First-principles data

Co₃Ni₂Y (No. 191); PBEsol; mean spin polarisation of a current that phonons alone scatter 79 %; largest spin polarisation along any direction of a current that phonons alone scatter 86 %; size of the mean spin polarisation of a current that phonons alone scatter 79 %; phonon-limited resistivity at 300 K along the best direction 12.34 μΩ cm